DFT results

Compound; Space group; Functional; Result
full-Heusler Co2ScGe; -; r2SCAN; "energy above hull (E_hull) 108 meV atom⁻¹; cohesion energy 4.75 eV atom⁻¹; DOS at E_F 0.23 per eV per atom; band value of the electronic specific heat coefficient 2.16 mJ/(mol K²); D_calc 7.43 g cm⁻³"
AuPt6B3; P1, no. 1; r2SCAN; "energy above hull (E_hull) 94 meV atom⁻¹; cohesion energy 5.77 eV atom⁻¹; DOS at E_F 0.35 per eV per atom; band value of the electronic specific heat coefficient 8.1 mJ/(mol K²); D_calc 16.91 g cm⁻³; formation energy with SOC -0.131 eV atom⁻¹"